Calculated properties

Q: What does HSE06 give for GaAlCl4 (Pnna)?
A: The theoretical band gap is 5.2 eV.

Q: What does HSE06 give for Cu$_{2}$In$_{2}$SiS$_{6}$ (C2, No. 5)?
A: The theoretical band gap is 2.1 eV.

Q: What does HSE06 give for LiAlW$_{2}$Si$_{3}$N$_{8}$ (Pmma, No. 51)?
A: The theoretical band gap is 2.6 eV.

Q: What does HSE06 give for Mn$_{3}$WO$_{6}$ (R3, No. 146)?
A: The theoretical band gap is 3.0 eV.

Q: What does HSE06 give for Sr$_{2}$Ag$_{3}$Al (Cm, No. 8) (keeping the Sr$_{2}$Zn$_{3}$Al lattice)?
A: The theoretical band gap is 0.0 eV.

Task: estimate the evGW0@r²SCAN result for YSc$_{2}$InN$_{4}$ (I4/mmm, No. 139) (+1% [110] uniaxial strain).
Answer: theoretical band gap 1.7 eV

Q: What does HSE06 give for dirubidium uranium hexafluoride (Cmcm, No. 63)?
A: The theoretical band gap is 3.4 eV.

Q: What does HSE06 give for TiNiGe half-Heusler?
A: The theoretical band gap is 0.9 eV.